Au₈Ge₂In₃ (C2/m) was studied in r²SCAN, where its lightness (L*) equals 88, its CIELAB a* equals 0.00, its CIELAB yellow-blue coordinate b* equals 2 and its chroma C* equals 2.
InNi₅Sc₁₂ (Immm) was studied in r²SCAN, where its lightness (L*) equals 78, its CIELAB a* equals -1, its CIELAB yellow-blue coordinate b* equals 5 and its chroma C* equals 5.